Computed values

With r²SCAN, we obtain for the (10-11) surface of TbTc2 (P63/mmc) (ending in half a plane of Tc over TbTc) a perpendicular relaxation of the outermost technetium atoms away from the slab's central plane of -0.21 Å.

Calculations on Ba2CaPd3O6(0 1 0) (Fmmm) (half a plane of Ba termination above Ba) with r²SCAN yield a perpendicular relaxation of the outermost barium atoms away from the slab's central plane of -0.23 Å.